{"compound": "paramelaconite (Cu₄O₃)", "method": "vdW-DF2", "volume of the conventional unit cell [Å³]": 372.4, "number of formula units Z": 4}